With r²SCAN, we obtain for VNi2Pt [I-4m2, no. 119] a resistivity × MFP, worst axis of 13.6 ×10⁻¹⁶ Ω m².

With r²SCAN, we obtain for ZrMnSi [P-62m, no. 189] a resistivity × MFP, worst axis of 50.4 ×10⁻¹⁶ Ω m² and a current spin polarization of 16 %.

With r²SCAN, we obtain for Cu2FeGa [P4/mmm, no. 123] a resistivity × MFP, worst axis of 29.4 ×10⁻¹⁶ Ω m².

Calculations on Ti3Ru4In [R-3m, no. 166] with r²SCAN yield a resistivity × MFP, worst axis of 14.9 ×10⁻¹⁶ Ω m².

Calculations on Ca2Pd5Au4 [Fmmm, no. 69] with r²SCAN yield a resistivity × MFP, worst axis of 25.5 ×10⁻¹⁶ Ω m².

With r²SCAN, we obtain for Ti4SiAsN2 [P-6m2, no. 187] a resistivity × MFP, worst axis of 25.8 ×10⁻¹⁶ Ω m².

Calculations on Ag5Si2Te7 [C2, no. 5] with r2SCAN+rVV10 yield a resistivity × MFP, worst axis of 101 ×10⁻¹⁶ Ω m².

Calculations on Sr8In2Sn [Immm, no. 71] with r²SCAN yield a resistivity × MFP, worst axis of 127 ×10⁻¹⁶ Ω m² and a current spin polarization of 33 %.

Calculations on Fe2IrCu [Cmmm] with r²SCAN yield a resistivity × MFP, worst axis of 33.9 ×10⁻¹⁶ Ω m².

Calculations on DyAlGe [Cmcm, no. 63] with r²SCAN yield a resistivity × MFP, worst axis of 30.0 ×10⁻¹⁶ Ω m².

With r²SCAN, we obtain for Sr2Pt3InGe4 [P-4m2, no. 115] a resistivity × MFP, worst axis of 24.4 ×10⁻¹⁶ Ω m².

Calculations on SrCu3Ag2 [P6/mmm, no. 191] with r²SCAN yield a resistivity × MFP, worst axis of 16.8 ×10⁻¹⁶ Ω m².

With r²SCAN, we obtain for Pt2AlO6 [Pnnm] a resistivity × MFP, worst axis of 38.7 ×10⁻¹⁶ Ω m² and a current spin polarization of -100 %.

With r²SCAN, we obtain for PdInSn3 [C2/m, no. 12] a resistivity × MFP, worst axis of 30.1 ×10⁻¹⁶ Ω m².

With r²SCAN, we obtain for YRh2Sn [I4/mmm, no. 139] a resistivity × MFP, worst axis of 44.1 ×10⁻¹⁶ Ω m².

With r²SCAN, we obtain for Sc6ZnP2S3 [C2/m, no. 12] a resistivity × MFP, worst axis of 39.3 ×10⁻¹⁶ Ω m².

With r²SCAN, we obtain for Ca2ScIn3 [Cmmm, no. 65] a resistivity × MFP, worst axis of 25.1 ×10⁻¹⁶ Ω m².

With r²SCAN, we obtain for TaCrP [P4/nmm, no. 129] a resistivity × MFP, worst axis of 28.1 ×10⁻¹⁶ Ω m².

Calculations on Ta3VFe2 [P4/mmm] with r²SCAN yield a resistivity × MFP, worst axis of 53.2 ×10⁻¹⁶ Ω m².

Calculations on Mg16Al12F [Cm, no. 8] with r²SCAN yield a resistivity × MFP, worst axis of 25.2 ×10⁻¹⁶ Ω m².

With r²SCAN, we obtain for CaIrGaAl3 [Pmma, no. 51] a resistivity × MFP, worst axis of 32.3 ×10⁻¹⁶ Ω m².

Calculations on Ba2Ir2ZnSn3 [Cm, no. 8] with r²SCAN yield a resistivity × MFP, worst axis of 50.3 ×10⁻¹⁶ Ω m².

Calculations on La2MnPt4Ga3 [P-4m2, no. 115] with r²SCAN yield a resistivity × MFP, worst axis of 28.8 ×10⁻¹⁶ Ω m².

Calculations on Pt9CuSn2 [P4/mmm, no. 123] with r²SCAN yield a resistivity × MFP, worst axis of 21.3 ×10⁻¹⁶ Ω m².

With r²SCAN, we obtain for Hf5IrZn4 [P4/mmm] a resistivity × MFP, worst axis of 55.8 ×10⁻¹⁶ Ω m².

With r2SCAN+rVV10, we obtain for Ca2IrAl [R3m, no. 160] a resistivity × MFP, worst axis of 19.1 ×10⁻¹⁶ Ω m².

With r²SCAN, we obtain for ScCoGa [P-62m] a resistivity × MFP, worst axis of 27.9 ×10⁻¹⁶ Ω m².

Calculations on RuGa [C2/m, no. 12] with r²SCAN yield a resistivity × MFP, worst axis of 26.2 ×10⁻¹⁶ Ω m².

With r²SCAN, we obtain for V2CrPd8 [C2/m, no. 12] a resistivity × MFP, worst axis of 25.3 ×10⁻¹⁶ Ω m² and a current spin polarization of 20 %.

Calculations on Ag3Sn4Te8 [C2/m] with r2SCAN+rVV10 yield a resistivity × MFP, worst axis of 26.1 ×10⁻¹⁶ Ω m².

Calculations on Y6Co2Ru [Immm, no. 71] with r²SCAN yield a resistivity × MFP, worst axis of 49.9 ×10⁻¹⁶ Ω m² and a current spin polarization of -4 %.

With r²SCAN, we obtain for BaIrSn2Ge [I4mm, no. 107] a resistivity × MFP, worst axis of 29.9 ×10⁻¹⁶ Ω m².